| Crystal | Symmetry | Theory | Result |
|---|---|---|---|
| Pb<sub>2</sub>BaBN<sub>3</sub> | P4/mmm | WC | unit cell volume (7 atoms) 130.2 Å³ |
| NaLiNb<sub>2</sub>Se<sub>4</sub> (sodium lithium niobium selenide) | P-3m1 | DFT-PBEsol | volume of the conventional unit cell 150.4 Å³; number of formula units Z 1 |
| TiPdSi2 | Pmc21 | MACE-MPA-0 (machine-learned potential) | cell volume V 117.2 Å³; number of formula units Z 2 |
| intermetallic FePt<sub>4</sub> | I4/m | DFT-PBEsol | unit-cell volume 144.7 Å³; number of atoms in the cell 10 |